DFT results

Within r2SCAN+rVV10, triclinic C14H18ClNO2 (P-1, No. 2) is found to have a volume of the unit cell of 652.3 Å³ and a number of formula units Z of 2. Within DFT (LDA), 1T-PdS2 (remark: doubtful: it relaxed to a cell whose proportions differ from the given one's by over 8%) is found to have a volume of the unit cell of 47.72 Å³ and a number of atoms in the cell of 3. Within rVV10, Ag2WSe4 (I-42m) is found to have a volume of the unit cell (Z = 2) of 383.7 Å³. Within r2SCAN+rVV10, RbCaBi (P4/nmm) is found to have a volume of the unit cell of 252.2 Å³, a number of formula units Z of 2 and a volume per atom of 42.04 Å³.